When a (100)-oriented surface of NiTi2S4 (No. 12) (outermost layer Ni, subsurface 2 S and, on the other side, outermost layer 2 S, subsurface Ti) is calculated with r2SCAN, the averaged surface energy E_surf is 0.58 J/m2 and the isotropic part of the mean tensile surface stress is -0.6 N/m.
We ran r2SCAN+rVV10 on a (10-11)-oriented surface of γ-indium sesquiselenide (outermost layer 0.5 Se (out of 2 Se), subsurface Se and, on the other side, outermost layer 1.5 Se (out of 2 Se), subsurface Se) and found that its averaged surface energy E_surf is 0.49 J/m2 and its isotropic part of the mean tensile surface stress is 0.4 N/m.
We ran r2SCAN on a (010)-oriented surface of Hf2Ni3Rh3 (No. 47) (outermost layer Hf2Rh2, subsurface Ni3Rh and, on the other side, outermost layer Ni3Rh, subsurface Hf2Rh2) and found that its averaged surface energy E_surf is 2.47 J/m2 and its isotropic part of the mean tensile surface stress is 2.1 N/m.
When the (100) surface of CeIr2 (Fd-3m) (ending in 2 Ir over Ce and, on the other side, ending in Ce over 2 Ir) is calculated with r2SCAN, the averaged surface energy E_surf is 1.93 J/m2 and the isotropic part of the mean tensile surface stress is 1.8 N/m.
We ran r2SCAN+rVV10 on a (0001)-oriented surface of Bi10Se3 (No. 166) (outermost layer Se, subsurface Bi and, on the other side, outermost layer Bi, subsurface Bi, Bi, Bi, Bi, Bi and Bi) and found that its averaged surface energy E_surf is 0.26 J/m2 and its isotropic part of the mean tensile surface stress is 0.7 N/m.
When a (10-11)-oriented surface of SnNbSe2 (No. 194) (outermost layer Sn, subsurface Se and, on the other side, outermost layer Se, subsurface Se and Nb) is calculated with r2SCAN, the averaged surface energy E_surf is 0.84 J/m2 and the isotropic part of the mean tensile surface stress is -0.2 N/m.
When the (11-1) surface of Ag2GeTe3 (Cc) (ending in half a plane of Ag over Ag and Te and, on the other side, ending in half a plane of Ag over Te) is calculated with r2SCAN+rVV10, the averaged surface energy E_surf is 0.43 J/m2 and the isotropic part of the mean tensile surface stress is 0.5 N/m.
When a (001)-oriented surface of ScAgAu3 (No. 8) (outermost layer Ag, subsurface Au and, on the other side, outermost layer Au, subsurface Au and Sc) is calculated with r2SCAN, the averaged surface energy E_surf is 1.32 J/m2 and the isotropic part of the mean tensile surface stress is 1.6 N/m.
When the (31-3) surface of Ti3Te4 (C2/m) (ending in TiTe2 (out of TiTe4) over Ti and, on the other side, ending in 2 Te (out of TiTe4) over Ti) is calculated with r2SCAN+rVV10, the averaged surface energy E_surf is 0.67 J/m2 and the isotropic part of the mean tensile surface stress is 0.2 N/m.
We ran r2SCAN on a (10-10)-oriented surface of La2Ni2GeSi (No. 187) (outermost layer half a layer of La, subsurface NiGe and, on the other side, outermost layer half a layer of La, subsurface NiSi) and found that its averaged surface energy E_surf is 1.51 J/m2 and its isotropic part of the mean tensile surface stress is 0.1 N/m.
When the (011) surface of MoFe2B4 (Immm) (ending in Mo over Fe and, on the other side, ending in Fe over B) is calculated with r2SCAN, the averaged surface energy E_surf is 3.00 J/m2 and the isotropic part of the mean tensile surface stress is -0.7 N/m.
We ran r2SCAN+rVV10 on a (102)-oriented surface of MgMnGa4Se8 (No. 81) (outermost layer MnGa2Se3, subsurface Se and, on the other side, outermost layer Se, subsurface MgGa2Se3) and found that its averaged surface energy E_surf is 0.66 J/m2, its filled surface-state position with respect to the VB maximum is 0.58 eV and its isotropic part of the mean tensile surface stress is 0.1 N/m.
We ran r2SCAN on a (010)-oriented surface of Co3Al2B2 (No. 65) (outermost layer Co, subsurface B and, on the other side, outermost layer Al, subsurface Co) and found that its averaged surface energy E_surf is 1.94 J/m2 and its isotropic part of the mean tensile surface stress is 1.0 N/m.
We ran r2SCAN on a (100)-oriented surface of half-Heusler NbCoSb (outermost layer NbSb, subsurface Co and, on the other side, outermost layer Co, subsurface NbSb) and found that its averaged surface energy E_surf is 1.59 J/m2 and its isotropic part of the mean tensile surface stress is 0.1 N/m.
When the (101) surface of Zn2GaPN4 (I-4) (ending in half a plane of Zn over N and, on the other side, ending in half a plane of Zn over N and Zn) is calculated with r2SCAN, the averaged surface energy E_surf is 2.32 J/m2 and the isotropic part of the mean tensile surface stress is -0.6 N/m.
We ran r2SCAN on a (100)-oriented surface of ThRh4B4 (No. 137) (outermost layer B, subsurface 2 Rh and, on the other side, outermost layer ThRh2B2, subsurface B) and found that its averaged surface energy E_surf is 2.24 J/m2 and its isotropic part of the mean tensile surface stress is 1.5 N/m.